triclinic C11H8Fe2O8S3 in P-1, no. 2 by r2SCAN+rVV10 → heat of formation -0.46 eV per atom